[r²SCAN+U+rVV10] BiNi3O6 in C2, #5: cell volume = 228.8 Å³, number of formula units Z = 2, volume per atom = 11.44 Å³
[r2SCAN meta-GGA] BaCuAlSi2 in I-4m2, #119: cell volume (Z = 2) = 198.5 Å³
[r2SCAN meta-GGA] BaAlSi2 in Pnma: cell volume = 764.5 Å³, number of atoms in the cell = 32
[r²SCAN+D3(BJ)] ordered Hf0.5Ti0.5Te2 in P2/m, #10: cell volume = 172.7 Å³, number of atoms in the cell = 6
[DFT (PBE)] Nb4C4N in Cm: cell volume = 218.9 Å³, number of atoms in the cell = 18
[r2SCAN meta-GGA] Pr2Co3RuSi4 in P-4m2, #115: cell volume = 161.5 Å³, number of formula units Z = 1
[HSE06 hybrid DFT] NbW in Cmmm, #65: cell volume (Z = 2) = 66.41 Å³
[r2SCAN meta-GGA] SrNb5Se8 in C2/m, #12: cell volume (28 atoms) = 588.3 Å³
[r²SCAN+U] KVO3 in C2/m, #12: cell volume (20 atoms) = 365.8 Å³
[optB88-vdW] ZrTiWSi6 in P2, #3: cell volume (Z = 1) = 134.8 Å³
[HSE06 hybrid DFT] Ca3CdO4 in Pmmm, #47: cell volume = 109.4 Å³, number of atoms in the cell = 8
[r2SCAN meta-GGA] PtNiCuRu in Pmmm, #47: cell volume (Z = 1) = 51.10 Å³
[r²SCAN+rVV10] elpasolite Cs2LiLuCl6: cell volume = 1094 Å³, number of atoms in the cell = 40, volume per atom = 27.36 Å³
[DFT (PBE)] Na2LiPt3 in R-3m, #166: cell volume (hexagonal axes, Z = 3) = 320.8 Å³
[r²SCAN+U] CrSi2O5 in C2/m, #12: cell volume (Z = 8) = 902.4 Å³
[mBEEF] CsNaPo in P4/nmm: cell volume (6 atoms) = 264.3 Å³
[HSE06 hybrid DFT] LuBi2O4F in I-4m2, #119: cell volume (Z = 2) = 259.2 Å³, volume per atom = 16.20 Å³
[SevenNet-0 (machine-learned potential)] MgTi3Ir4 in R-3m, #166: cell volume (hexagonal axes, Z = 3) = 368.7 Å³, volume per atom = 15.36 Å³
[optB88-vdW] Pb2TiSnO6 in Pmm2, #25: cell volume (Z = 1) = 138.5 Å³, volume per atom = 13.85 Å³
[PET-OMat-S+D3(BJ) (machine-learned potential)] Li12SbAs3 in Pm-3m: cell volume = 221.0 Å³, number of atoms in the cell = 16
[r2SCAN meta-GGA] AuGeSb in P3m1, #156: cell volume = 65.68 Å³, number of atoms in the cell = 3
[DFT (PBEsol)] Sr4Ir4Ga2SiGe in I4mm, #107: cell volume = 542.7 Å³, number of formula units Z = 2
[AM05] Cs2NaInI4 in P2/m, #10: cell volume (8 atoms) = 383.9 Å³
[DFT (PBE)] K4NiAu6Ge2 in R-3m: cell volume (hexagonal axes) = 1028 Å³, number of atoms in the cell = 39